Formula, Symmetry, Functional, Electron mobility (μe) in the PD [cm2/V·s], Photodiode hole mobility μh [cm2/V·s]
ScSb3Te6, R-3m, AMSET (on r2SCAN's bands), 59.4, 63.1
orthorhombic Sr2Si, -, AMSET (on HSE06's bands), 134.5, 39.8